Co3Ir (space group No. 187); LDA; total magnetic moment 4.51 μB/formula unit
Cr2Hf3C2N3 (space group No. 160); PBEsol (remark: another spin order may be lower); total magnetic moment 3.48 μB/formula unit
Ni9Cd3O16 (space group C2); r²SCAN (remark: another spin order may be lower); total magnetic moment 9.97 μB/formula unit
CoNi3Mn (space group No. 107); HSE06 (remark: another spin order may be lower); total magnetic moment 8.69 μB/formula unit
CaZnC2O6 (space group No. 148); r²SCAN; total magnetic moment 0.00 μB/formula unit
HCrO2 (space group No. 63); r²SCAN (remark: another spin order may be lower); total magnetic moment 3.0 μB/formula unit
In3Ir2Sc3 (space group No. 189); r²SCAN; total magnetic moment 0.00 μB/formula unit
WZn3O6 (space group No. 61); r²SCAN; total magnetic moment 0.00 μB/formula unit